crystal  symmetry  case  functional  result
Rb$_2$TlMoBr$_6$ (rubidium thallium molybdenum bromide)  Pmmn, No. 59  -  r2SCAN+U+rVV10  absolute local spin moment on Mo including SOC 2.31 Bohr magnetons
Fe(110) on ZrSiO4(100) (zircon structure)  -  -  r2SCAN+rVV10  equilibrium interface separation d$_{eq}$ 1.77 angstrom
intermetallic FeAuBi$_4$  P2/m, No. 10  -  PBEsol  volume per atom 25 Å3/atom
beta-Sr$_2$SiO$_4$  P2$_1$/c, No. 14  N on the O site, Wyckoff 4e, x = 0.29, y = 0.0, z = 0.57  r2SCAN with HSE06 band edges  (-/0) level relative to the valence band maximum 2.98 eV; (-/0) level's depth below the conduction band minimum 3.35 eV